DFT results

According to r2SCAN meta-GGA, tetragonal SnAuNb$_2$ in P4/mmm has a Nb 4d contribution to N(E$_F$) in states per eV per Nb atom of 0.67, an Au 5d contribution to N(E$_F$) in states per eV per Au atom of 0.14, a Sn 5s contribution to N(E$_F$) in states per eV per Sn atom of 0.030 and a Sn 5p contribution to N(E$_F$) in states per eV per Sn atom of 0.11.
According to r2SCAN meta-GGA, Ca4Mg3Au in P4/mmm has a Ca 3d contribution to N(E$_F$) in states per eV per Ca atom of 0.81 and an Au 5d contribution to N(E$_F$) in states per eV per Au atom of 0.048.